DFT results

Li4AgAu3S4 (space group #12) was studied in rev-vdW-DF2, where its directional harmonic mean hole mass ⟨1/mh*⟩⁻¹ equals 0.413 mₑ. HfTa3N6 (space group #11) was studied in DFT-r2SCAN, where its ρ equals 12.29 g/cc, its cohesive energy equals 7.27 eV per atom and its density of states at the Fermi level equals 0.20 per eV per atom. Within DFT-r2SCAN, Co3NiAs12 (space group #148) is found to have a ⟨V_Bader⟩(Co) of 11.4 Å^3, a ⟨V_Bader⟩(Ni) of 11.8 Å^3 and a ⟨V_Bader⟩(As) of 19.4 Å^3. NiCoF4 (space group Cmmm) was studied in r2SCAN+U, where its vib. free energy (50 K) equals 52 meV per atom, its vib. free energy (100 K) equals 50 meV per atom, its vib. free energy (200 K) equals 40 meV per atom, its vib. free energy (298 K) equals 21 meV per atom, its vib. free energy (600 K) equals -77 meV per atom and its vib. free energy (1000 K) equals -265 meV per atom. Within DFT-r2SCAN, Y2CuGa (space group #123) is found to have a λ_dip (reflectance) of 420 nm and a dip reflectance of 45 %. Within r2SCAN with HSE06 band edges, N at the O position in Ba2Si3O8 (space group #14) (site 4e at 0.5 0.65 0.71) is found to have a zero-phonon transition energy for electron capture by the q = 0 defect of 4.09 eV, a reorganisation energy λ for electron capture by a centre of charge 0 of 1.37 eV, an avg. phonon energy (e⁻ capture at q = 0) of 86 meV, a lower-bound estimate of the Huang–Rhys parameter S for electron trapping in charge state 0 of 16.0 and a photoluminescence peak energy for radiative recombination of a conduction-band electron with the defect in charge state 0 of 2.72 eV. Electrons in CsTa(PO4)2 (space group C2/m) was studied in HSE06+SOC, where its S at carrier concentration 1e+18 cm⁻³ and T = 300 K equals -577 uV/K, its S at carrier concentration 1e+19 cm⁻³ and T = 300 K equals -380 uV/K, its S at carrier concentration 1e+20 cm⁻³ and T = 300 K equals -188 uV/K and its S at carrier concentration 1e+21 cm⁻³ and T = 300 K equals -68 uV/K. Within r2SCAN+rVV10 shifted to the HSE06 gap, Mg2SnI6 (space group #12) is found to have an energy at which direct absorption first reaches 1 per micrometre of 3.20 eV, a calculated onset energy in excess of the band gap Eg of 0.13 eV, an energy at which direct absorption first reaches 10 per micrometre of 3.36 eV, a direct absorption coefficient at 589 nm of 0.00 per μm and an ideal solar cell efficiency η (thickness L = 0.5 μm, direct absorption) of 2.7 %. Within DFT-PBEsol, Rb2NaMgF6 (space group #225) is found to have a bulk modulus B of 40 GPa. Within DFT-r2SCAN, K3Cr11S18 (space group #12) (at 300 K) is found to have a median mean free path of heat-carrying phonons of 19 nm, a median phonon group velocity (heat-carrying modes) of 2.6 km s⁻¹ and a median τ of heat-carrying phonons of 7.9 ps. Within DFT-r2SCAN, CaFe5As3 (space group #11) is found to have a Fe–As nearest-neighbor distance of 2.40 Å and a Ca–As nearest-neighbor distance of 2.90 Å. Li on Cd's site in MgCd3S4 (space group P-43m) was studied in DFT-HSE06, where its ε(1-/1+) − Ev equals 0.58 eV and its Ec − ε(1-/1+) equals 2.12 eV. Within DFT-r2SCAN, amorphous Si94Ta6 oxide (remark: a learned potential made the glass) is found to have a calculated bandgap energy with band tails included of 4.608 eV. Fe3Co (space group #139) was studied in DFT-r2SCAN, where its mean net atomic charge of Fe from Bader analysis equals 0.09 e and its mean net atomic charge of Co from Bader analysis equals -0.26 e. Within MACE-MPA-0 (machine-learned potential), CrAuPd6 (space group #123) (remark: not the ground state; without LO-TO splitting) is found to have a highest phonon wavenumber at q = 0 (without LO–TO splitting) of 192 1/cm. Rb4B9S9 (space group #2) was studied in DFT-r2SCAN, where its B–B nearest-neighbor distance equals 1.76 Å, its B–S nearest-neighbor distance equals 1.76 Å and its Rb–S nearest-neighbor distance equals 3.32 Å.